crystal	symmetry	functional	cell volume (hexagonal axes) [Å³]	number of formula units Z	volume per atom [Å³]
B2 In1 O6 Tl1	R-3, No. 148	PET-OMAD-S (machine-learned potential)	330.0	3	11.00